Calculated properties

[r²SCAN] Co2NiGa [Cmcm]: Co 3d orbital occupancy per atom = 7.7, occupied Co 3d band centre relative to E_F = -2.70 eV, Ni 3d orbital occupancy per atom = 8.9, occupied Ni 3d band centre relative to E_F = -1.95 eV, Ga 4s orbital occupancy per atom = 1.3, occupied Ga 4s band centre relative to E_F = -7.67 eV
[r²SCAN] Sc3Zr3RhTe2 [P-62m, #189]: CIE L* = 78, a* = -2, b* = 6, C*_ab = 6
[GGA-PBEsol] LuGaB2O6 [R-3, #148]: CBM effective mass = 0.58 m_0
[r²SCAN] Ni6Pt5Ga [Immm, #71]: DOS at the Fermi level = 1.07 per eV per atom